DFT results

With r2SCAN meta-GGA, we obtain for BaSr3N2FBr (P2/m) a volume of the unit cell of 365.2 Å³, a number of atoms in the cell of 16 and a volume per atom of 22.82 Å³.
With r2SCAN meta-GGA, we obtain for tetragonal SnCs2Cl3I (I4mm) a volume of the unit cell of 579.4 Å³ and a number of atoms in the cell of 14.
With r2SCAN meta-GGA, we obtain for MoSi2-type Au2Al a volume of the unit cell (Z = 2) of 98.25 Å³.
With r2SCAN meta-GGA, we obtain for wurtzite InSb (P63mc) a volume of the unit cell of 140.9 Å³, a number of formula units Z of 2 and a volume per atom of 35.21 Å³.
With TPSS, we obtain for monoclinic Pt4GeSi3 (P21/m) a volume of the unit cell (16 atoms) of 247.0 Å³.
With optB88-vdW, we obtain for tetragonal ZnCa2N2 (I4/mmm) a volume of the unit cell of 159.6 Å³ and a number of atoms in the cell of 10.
With r2SCAN meta-GGA, we obtain for hexagonal In4Rh2La3 (P-6) a volume of the unit cell of 224.3 Å³ and a number of formula units Z of 1.
With MACE-MPA-0 (machine-learned potential), we obtain for tetragonal Fe2TbB2 (I4/mmm) a volume of the unit cell (Z = 2) of 124.2 Å³ and a volume per atom of 12.42 Å³.